Calculated properties

* Sr<sub>2</sub>GdO<sub>4</sub> (Pbam, orthorhombic): r²SCAN energy above hull 80 meV/atom, cohesive energy 5.68 eV/atom, states at Fermi level 0.31 per eV per atom, unenhanced Sommerfeld coefficient 5.04 mJ/(mol K²), density 5.85 g/cm³